Simulation summary

[r²SCAN] LuAg (space group Pm-3m): conventional cell volume (2 atoms) = 44.26 Å³